DFT results

| Compound | Symmetry | System | Method | Remark | Result |
|---|---|---|---|---|---|
| Lu3ScO6 | R-3, no. 148 | chlorine at the oxygen position, at (0.03, 0.21, 0.4), Wyckoff 18f | r2SCAN with HSE06 band edges | - | PL FWHM (300 K, hole capture, initial charge 0) 0.65 eV |
| Mg2AuAg | P4/mmm, no. 123 | - | LAK | - | density of states within about 0.2 eV of the Fermi energy 0.277 states/eV per atom; mean Fermi speed 12.17 10⁵ m/s; relative energy E_rel (reference: Fm-3m structure) 18.80 meV/atom |
| La3Zn4Sn4 | Immm, no. 71 | 119Sn Mössbauer parameters | DFT (r2SCAN) | - | ⟨δ⟩ relative to CaSnO3 or SnO2 1.72 mm/s |
| LiNbBr6 | R-3, no. 148 | - | r2SCAN+rVV10 | - | main component V_zz of the EFG tensor at Li -0.012 ×10²¹ V/m²; EFG asymmetry (Li) 0.00; size of the Li NMR quadrupolar coupling C_Q 0.012 MHz; max. NQR freq. (Li) 0.006 MHz; main component V_zz of the EFG tensor at Nb -0.26 ×10²¹ V/m²; EFG asymmetry (Nb) 0.00 |
| CdTe | P6422 | Ag on Cd's site, in the growth that favours it most | r2SCAN+rVV10 with HSE06 band edges | - | formation energy (E_F = E_g/2) 0.30 eV |
| Rb2As3 | Fmmm, no. 69 | - | r2SCAN+rVV10 | - | C44 8.3 GPa; C55 4.5 GPa; C66 12.7 GPa |
| RbSnBrF2 | P21/m, no. 11 | - | r2SCAN+rVV10 shifted to the HSE06 gap | - | refractive index at 589 nm normal to the ab plane 1.69; refractive index n along [010] at λ = 589 nm 1.82; RI at 589 nm (along a) 2.20 |
| Co3NiP4 | Pm, no. 6 | - | DFT (r2SCAN) | - | cobalt 3d occupation number per atom 8.0; centre of gravity of the occupied Co 3d states with respect to the Fermi energy -2.73 eV; nickel 3d occupation number per atom 8.8; centre of gravity of the occupied Ni 3d states with respect to the Fermi energy -3.23 eV; phosphorus 3p occupation number per atom 3.6; centre of gravity of the occupied P 3p states with respect to the Fermi energy -5.52 eV |
| BiScTe3 | R3m, no. 160 | tin at the bismuth position, under the most favorable growth conditions for the defect | r2SCAN+rVV10 with HSE06 band edges | - | formation energy in the 0 charge state with the Fermi level at the valence band maximum 0.17 eV; formation energy in the -1 charge state with the Fermi level at the valence band maximum 0.18 eV |
| CsRu4Si2As2 | P4/mmm, no. 123 | (001) slab | DFT (r2SCAN) | - | electron work function 1.33 eV |
| Mn3CdTe4 | P-43m, no. 215 | - | DFT (PBEsol) | not the ground state | alloy formation enthalpy from the F-43m parent compounds CdTe and MnTe -13.60 meV/atom; Voigt-Reuss-Hill Poisson ratio ν_VRH 0.378; speed of sound (longitudinal, polycrystalline) 3.296 km/s; v_t (polycrystal) 1.461 km/s; Debye temperature from elastic constants 155.7 K |
| TlP2IO8 | C2/m | - | DFT (r2SCAN) | - | average net Bader charge per Tl atom 0.90 e; average net Bader charge per P atom 3.84 e; average net Bader charge per I atom 2.82 e; average net Bader charge per O atom -1.43 e |
| stibnite Sb2S3 | Pnma, no. 62 | conduction electrons | HSE06 + spin-orbit coupling | - | thermoelectric power at 900 K and a carrier density of 1e+18 cm⁻³ -640 μV/K; thermoelectric power at 900 K and a carrier density of 1e+19 cm⁻³ -442 μV/K; thermoelectric power at 900 K and a carrier density of 1e+20 cm⁻³ -246 μV/K; thermoelectric power at 900 K and a carrier density of 1e+21 cm⁻³ -71 μV/K |
| Na5NpO6 | C2/m, no. 12 | - | DFT (r2SCAN) | doubtful | hole effective mass (harmonic mean over directions) 3.240 mₑ |
| LiCu3HfSe4 | P-43m, no. 215 | - | hybrid DFT (HSE06) | - | calculated direct band gap 2.90 eV; calculated electronic band gap E_g with SOC included 2.72 eV; calculated spin-orbit-corrected direct band-gap energy 2.87 eV |
| MgGeAs2 | I-42d | - | DFT (r2SCAN) | - | percent change in lattice parameter a per 1% change in volume 0.28; percent expansion of the c axis for 1% volume expansion 0.43 |